{"compound": "La2(SO4)3", "space_group": "R-3c", "method": "DFT (r2SCAN)", "specific heat capacity at constant volume c_V (T = 298 K) [J/(g K)]": 0.495}
{"compound": "γ-Sr₂GeSe₄", "method": "r2SCAN+rVV10", "specific heat capacity at constant volume c_V (T = 298 K) [J/(g K)]": 0.296}
{"compound": "K₆CuSi₂O₈", "space_group": "P1̄, #2", "method": "DFT (r2SCAN)", "specific heat capacity at constant volume c_V (T = 298 K) [J/(g K)]": 0.692}
{"compound": "infinite-layer SrFeO₂", "method": "r2SCAN+U", "specific heat capacity at constant volume c_V (T = 298 K) [J/(g K)]": 0.486}